DFT results

[GGA-PBEsol] Al5PtPd2 [I4/mmm]: conventional cell volume = 231.3 Å³, number of formula units Z = 2
[PET-MAD-S 1.6 (machine-learned potential)] CdMgPF [P-6m2]: volume of the conventional unit cell = 82.13 Å³, number of atoms in the cell = 4, volume per atom = 20.53 Å³
[OFR2] Nb [Fd-3m, #227]: unit cell volume = 441.6 Å³, number of atoms in the cell = 24
[r²SCAN] Gd3Nb4O3 [I4/mmm, #139]: unit-cell volume (Z = 2) = 325.6 Å³
[EAM (force field)] CoPdNi2 [R3m]: cell volume V (hexagonal axes) = 146.0 Å³, number of atoms in the cell = 12
[r²SCAN] Ni [P6_3/mmc, #194]: cell volume (4 atoms) = 42.27 Å³
[MACE-MPA-0 (machine-learned potential)] LaTaO4 [C2/m, #12]: unit-cell volume (24 atoms) = 407.1 Å³
[GGA-PBEsol] MgCuO2 [P-6m2, #187]: cell volume V (Z = 1) = 43.54 Å³
[BLYP] Cs2NaRhF6 [Fm-3m, #225]: unit cell volume (40 atoms) = 725.8 Å³
[GGA-PBEsol] In3Se2S2 [C2/m, #12]: volume of the unit cell = 326.8 Å³, number of atoms in the cell = 14
[GGA-PBEsol] KAlO3 [P4mm, #99]: cell volume V = 69.02 Å³, number of formula units Z = 1
[r²SCAN] SrScInO4 [Pmc2_1, #26]: unit cell volume (28 atoms) = 360.9 Å³